DFT results

Q: What does r²SCAN+rVV10 give for a-SnSe (atomic ratio Sn:Se = 7:93) (remark: a learned potential made the glass)?
A: The S_vib at T = 300 K is 5.41 k_B per atom and the zero-point vibrational energy (ZPVE) is 23.8 meV per atom.

Q: What does PBEsol+DMFT give for Fe2Ni in Immm, orthorhombic (-1% biaxial strain in the (010) plane)?
A: The electronic specific-heat coefficient γ is 36.00 mJ/(mol K²).

Task: estimate the PBEsol+DMFT result for Mo3Co in Pm-3n.
Answer: electronic specific-heat coefficient γ 21.168 mJ/(mol K²)

Q: What does r2SCAN give for zinc tantalate (ZnTa2O6) in P321, trigonal?
A: The vibrational entropy at 50 K is 10.8 J/(mol K), the vibrational entropy at 100 K is 41.4 J/(mol K), the vibrational entropy at 200 K is 111.6 J/(mol K), the vibrational entropy at 298 K is 172.8 J/(mol K), the vibrational entropy at 600 K is 306.9 J/(mol K) and the vibrational entropy at 1000 K is 415.8 J/(mol K).

Task: estimate the r2SCAN result for Tb6Co2Ga in Immm.
Answer: energy above the hull (EAH) 12 meV per atom, N(EF) 0.58 per eV per atom, unenhanced Sommerfeld coefficient γ 12.42 mJ/(mol K²), ρ 8.65 g/cc and total magnetic moment without the 4f contribution 0.00 μB per formula unit

Q: What does r2SCAN give for Zr3RhCu2 in Cmmm, orthorhombic?
A: The energy above the hull (EAH) is 57 meV per atom, the cohesive energy is 5.40 eV per atom, the N(EF) is 0.91 per eV per atom, the unenhanced Sommerfeld coefficient γ is 12.84 mJ/(mol K²) and the ρ is 8.01 g/cc.

Q: What does r2SCAN give for PdAl with Zn substituted for 1 of the 12 Pd atoms?
A: The relative volume of formation is -6.17 %, the formation enthalpy is -0.871 eV/atom and the energy above competing phases is -0.0012 eV/atom.

Task: estimate the r2SCAN result for ZrNiCuAl in P-3m1, trigonal.
Answer: energy above the hull (EAH) 6 meV per atom, cohesive energy 4.98 eV per atom, N(EF) 0.53 per eV per atom, unenhanced Sommerfeld coefficient γ 4.96 mJ/(mol K²) and ρ 6.71 g/cc

Task: estimate the r2SCAN result for ScPt2Zn in I4/mmm, tetragonal.
Answer: energy above the hull (EAH) 0.0 meV per atom, cohesive energy 5.26 eV per atom, N(EF) 0.27 per eV per atom, unenhanced Sommerfeld coefficient γ 2.52 mJ/(mol K²), ρ 13.29 g/cc and formation enthalpy with spin-orbit coupling -1.020 eV per atom

Task: estimate the r²SCAN+rVV10, harmonic, at constant volume result for PrBi3Se6 in P21/m, monoclinic.
Answer: harmonic heat capacity at 298 K by r2SCAN 243 J/(mol K)

Task: estimate the PBEsol+DMFT result for the (10-10) surface of Sc3RhGa3Si2 in P-62m (5.7 Å film).
Answer: electronic specific-heat coefficient γ 14.004 mJ/(mol K²)

Q: What does r²SCAN+U give for MgNiPdF6 in P42nm, tetragonal?
A: The vibrational entropy at 50 K is 11.7 J/(mol K), the vibrational entropy at 100 K is 49.5 J/(mol K), the vibrational entropy at 200 K is 134.1 J/(mol K), the vibrational entropy at 298 K is 203.4 J/(mol K), the vibrational entropy at 600 K is 346.5 J/(mol K) and the vibrational entropy at 1000 K is 458.1 J/(mol K).

Q: What does r2SCAN give for CaAgAl3 in Cmcm?
A: The energy above the hull (EAH) is 3 meV per atom, the cohesive energy is 3.44 eV per atom, the N(EF) is 0.33 per eV per atom, the unenhanced Sommerfeld coefficient γ is 3.90 mJ/(mol K²) and the ρ is 3.72 g/cc.

Q: What does r2SCAN give for Y3CoIn3Sn2 in P-62m, hexagonal?
A: The energy above the hull (EAH) is 24 meV per atom, the cohesive energy is 4.01 eV per atom, the N(EF) is 0.27 per eV per atom, the unenhanced Sommerfeld coefficient γ is 5.67 mJ/(mol K²), the ρ is 7.04 g/cc and the formation enthalpy with spin-orbit coupling is -0.593 eV per atom.

Task: estimate the r2SCAN result for Pd6GaAl2 in P42/mnm, tetragonal.
Answer: energy above the hull (EAH) 48 meV per atom, cohesive energy 4.57 eV per atom, N(EF) 0.33 per eV per atom, unenhanced Sommerfeld coefficient γ 6.93 mJ/(mol K²) and ρ 9.75 g/cc

Q: What does PBEsol+DMFT give for Co2Ga2Se5 in P-3m1, trigonal (on the lattice of Mn2Ga2Se5)?
A: The electronic specific-heat coefficient γ is 46.188 mJ/(mol K²).

Q: What does r2SCAN give for BaPd2O3 in I41/amd?
A: The isochoric heat capacity CV at T = 50 K is 34.8 J/(mol K), the isochoric heat capacity CV at T = 100 K is 66.0 J/(mol K), the isochoric heat capacity CV at T = 200 K is 102.0 J/(mol K), the isochoric heat capacity CV at T = 298 K is 121.2 J/(mol K), the isochoric heat capacity CV at T = 600 K is 141.0 J/(mol K) and the isochoric heat capacity CV at T = 1000 K is 146.4 J/(mol K).

Task: estimate the r2SCAN result for Ti2MnRu in Fm-3m.
Answer: energy above the hull (EAH) 27 meV per atom, cohesive energy 5.18 eV per atom, N(EF) 0.63 per eV per atom, unenhanced Sommerfeld coefficient γ 5.92 mJ/(mol K²) and ρ 7.47 g/cc

Q: What does r²SCAN, harmonic give for lutetium oxysulfate (Lu2O2(SO4)) in C2/c, monoclinic?
A: The r2SCAN first phonon gap ω_top/ω_bottom (no gap = 1) is 1.14, the zero-point energy (r2SCAN) is 82.0 meV per atom and the entropy of lattice vibrations at 298 K at the r2SCAN level is 171.0 J/(mol K).

Q: What does r2SCAN give for YIr4B4 in P42/n, tetragonal?
A: The energy above the hull (EAH) is 0.0 meV per atom, the cohesive energy is 7.00 eV per atom, the N(EF) is 0.24 per eV per atom, the unenhanced Sommerfeld coefficient γ is 5.22 mJ/(mol K²), the ρ is 13.07 g/cc and the formation enthalpy with spin-orbit coupling is -0.607 eV per atom.

Task: estimate the r2SCAN result for CaLa2Co2 in Cmmm, orthorhombic.
Answer: energy above the hull (EAH) 84 meV per atom, cohesive energy 3.85 eV per atom, N(EF) 0.62 per eV per atom, unenhanced Sommerfeld coefficient γ 7.30 mJ/(mol K²) and ρ 4.99 g/cc

Q: What does PBEsol+DMFT give for ordered Hf0.5Zr0.5Mo in P4/mmm, tetragonal?
A: The electronic specific-heat coefficient γ is 10.000 mJ/(mol K²).

Q: What does r2SCAN give for Y8As3PS3 in R-3m?
A: The energy above the hull (EAH) is 28 meV per atom, the cohesive energy is 5.49 eV per atom, the N(EF) is 0.44 per eV per atom, the unenhanced Sommerfeld coefficient γ is 15.6 mJ/(mol K²) and the ρ is 4.88 g/cc.

Q: What does r²SCAN, quasi-harmonic to first order, at constant pressure, with the electrons' part, if any give for wolframite InTaO4 in P2/c?
A: The heat capacity at constant pressure at 300 K (r2SCAN) is 114.0 J/(mol K).

Task: estimate the r²SCAN+rVV10 result for a-GeSbSe (atomic ratio Ge:Sb:Se = 17:27:56) (remark: a learned potential made the glass).
Answer: S_vib at T = 300 K 5.18 k_B per atom and zero-point vibrational energy (ZPVE) 23.9 meV per atom

Task: estimate the r²SCAN+rVV10 result for ZnGa2Te2Se2 in P1.
Answer: isochoric heat capacity CV at T = 50 K 65.8 J/(mol K), isochoric heat capacity CV at T = 100 K 121.1 J/(mol K), isochoric heat capacity CV at T = 200 K 157.5 J/(mol K), isochoric heat capacity CV at T = 298 K 166.6 J/(mol K), isochoric heat capacity CV at T = 600 K 172.2 J/(mol K) and isochoric heat capacity CV at T = 1000 K 173.6 J/(mol K)

Task: estimate the PBEsol+DMFT result for TaMoN2 in Pmma, orthorhombic.
Answer: electronic specific-heat coefficient γ 4.984 mJ/(mol K²)

Task: estimate the r²SCAN+rVV10 result for SrNi(CN)4·5H2O in C2/m, monoclinic.
Answer: vibrational entropy at 50 K 50 J/(mol K), vibrational entropy at 100 K 140 J/(mol K), vibrational entropy at 200 K 308 J/(mol K), vibrational entropy at 298 K 442 J/(mol K), vibrational entropy at 600 K 730 J/(mol K) and vibrational entropy at 1000 K 978 J/(mol K)

Q: What does r2SCAN give for MnGeO in Pmn21, orthorhombic?
A: The energy above the hull (EAH) is 278 meV per atom, the cohesive energy is 4.31 eV per atom, the N(EF) is 0.19 per eV per atom, the unenhanced Sommerfeld coefficient γ is 1.38 mJ/(mol K²) and the ρ is 5.74 g/cc.

Task: estimate the r2SCAN result for Ba2Pd2Au in C2/m.
Answer: energy above the hull (EAH) 67 meV per atom, cohesive energy 3.78 eV per atom, N(EF) 0.29 per eV per atom, unenhanced Sommerfeld coefficient γ 3.45 mJ/(mol K²), ρ 7.85 g/cc and formation enthalpy with spin-orbit coupling -0.633 eV per atom

Task: estimate the r2SCAN result for SrCaIr2Si2 in P4mm.
Answer: energy above the hull (EAH) 29 meV per atom, cohesive energy 5.41 eV per atom, N(EF) 0.49 per eV per atom, unenhanced Sommerfeld coefficient γ 6.96 mJ/(mol K²), ρ 7.14 g/cc and formation enthalpy with spin-orbit coupling -0.820 eV per atom

Q: What does PBEsol+DMFT give for HfCo4Zn in F-43m, cubic?
A: The electronic specific-heat coefficient γ is 38.694 mJ/(mol K²).